Compound & Symmetry & Case & Functional & Remark & Result \\
\hline
Zr₃O₃N₂ & No. 8 & free holes & HSE06 + spin-orbit coupling & - & S at carrier concentration 1e+18 cm⁻³ and T = 600 K 762 μV/K; S at carrier concentration 1e+19 cm⁻³ and T = 600 K 563 μV/K; S at carrier concentration 1e+20 cm⁻³ and T = 600 K 365 μV/K; S at carrier concentration 1e+21 cm⁻³ and T = 600 K 167 μV/K \\
RbNaZrTe₃ & No. 15 & - & r2SCAN+rVV10 & - & magnitude of e²qQ/h at the Na site 1.07 MHz; highest ν_NQR(Na) 0.536 MHz; zz component of the Zr electric-field-gradient tensor in its principal axis system 3.23 ×10²¹ V/m²; (V_xx − V_yy)/V_zz at the Zr site 0.90; magnitude of e²qQ/h at the Zr site 13.7 MHz; highest ν_NQR(Zr) 3.70 MHz \\
samarium ferroborate(101̄1) surface & No. 155 & O-terminated, with O and Fe beneath, from the bulk band edges & HSE06 & 4f levels left out & surface EA 4.52 eV \\
HgZn3(CO3)4 & R32 & - & r2SCAN shifted to the HSE06 gap & - & ordinary refractive index at 589 nm 1.90; RI at 589 nm (along c) 1.67 \\
germanium diselenide & No. 122 & - & PBEsol & - & median optical transition energy 4.355 eV \\
V6RhAl & Pm-3 & - & r2SCAN & - & interband imaginary permittivity ε″ at 3 eV 19; interband imaginary permittivity ε″ at 5 eV 9.8 \\
HfCu2 & P6/mmm & +0.75% biaxial strain in the (0001) plane & r2SCAN & without LO-TO splitting & highest-frequency Γ mode without LO–TO splitting 234 cm-1 \\
TaW₃ & No. 166 & - & r2SCAN & - & DOS(E_F) (with SOC) 0.32 per eV per atom; cohesive energy including spin-orbit coupling 7.66 eV atom⁻¹ \\
IrSbSe & No. 29 & - & HSE06 + spin-orbit coupling & - & undoped Seebeck coefficient at 900 K in the density-of-states scattering model -668 μV/K \\
IrB & P-6m2 & - & r2SCAN & - & zz component of the B electric-field-gradient tensor in its principal axis system 0.28 ×10²¹ V/m²; (V_xx − V_yy)/V_zz at the B site 0.00; magnitude of e²qQ/h at the B site 0.278 MHz; highest ν_NQR(B) 0.139 MHz \\
RbFeSe₂ & No. 119 & - & PBEsol & not the ground state; without LO-TO splitting & highest-frequency Γ mode without LO–TO splitting 317 cm-1 \\
orthorhombic aluminum molybdate & - & aluminum self-interstitial (Alᵢ) & r2SCAN with HSE06 band edges & further charges may be stable & unpaired electron number in the q = +3 state 0.00; unpaired electron number in the q = +2 state 1; unpaired electron number in the q = 0 state 1 \\